Computed values

compound  symmetry  functional  result
Tl3NdY2Se6  C2/m, #12  r²SCAN+rVV10  electron band mass 0.79 m₀
TiV2Pd  Ama2, #40  DFT-r2SCAN  Pd NQCC (absolute value) 16.4 MHz; maximum palladium nuclear quadrupole resonance (NQR) frequency 4.66 MHz
CaPdCl6  P-31c, #163  r²SCAN+rVV10  cell volume per atom 25.9 A^3/atom
C6H7ClN2O2  P-1, #2  r²SCAN+rVV10  bulk modulus divided by modulus of rigidity 3.29; longitudinal sound velocity 4.13 km s⁻¹; transverse sound velocity 1.92 km s⁻¹; average speed of sound 2.16 km s⁻¹; Debye temperature T_D 297 K; amorphous limit of the lattice thermal conductivity 0.94 W m-1 K-1